Calculated properties

Within r²SCAN+rVV10, Ir-193 Mossbauer data on Ba4 Cu1 Ir2 Zn1 (No. 187) is found to have a mean isomer shift against Ir metal of 1.64 mm/s.